Simulation summary

At the SCAN level, cubic Hf4N (Pm-3m, #221) shows a unit cell volume of 88.24 Å³ and a number of atoms in the cell of 5.
At the r2SCAN level, Sr12LaLu23O48 (Cm) shows a unit cell volume of 2387 Å³ and a number of atoms in the cell of 168.
According to r2SCAN, V2WMo (F-43m) has a unit cell volume of 231.5 Å³ and a number of formula units Z of 4.
At the OFR2 level, Co2NiGa3 (P4/mmm) shows a unit cell volume (Z = 1) of 69.09 Å³ and a volume per atom of 11.52 Å³.
According to r2SCAN-L, orthorhombic PtCu3 (Fmmm, #69) has a unit cell volume (Z = 4) of 205.3 Å³.
At the MACE-MPA-0 (machine-learned potential) level, orthorhombic zirconium monosilicide (Cmmm, #65) shows a unit cell volume of 72.85 Å³ and a number of formula units Z of 2.
According to SevenNet-0 (machine-learned potential), rhombohedral Fe3Co2Pd2 (R3m, #160) has a unit cell volume (hexagonal axes) of 277.8 Å³ and a number of formula units Z of 3.
At the HSE06 level, monoclinic cobalt trifluoride (C2/c, #15) shows a unit cell volume of 207.8 Å³, a number of formula units Z of 4 and a volume per atom of 12.99 Å³.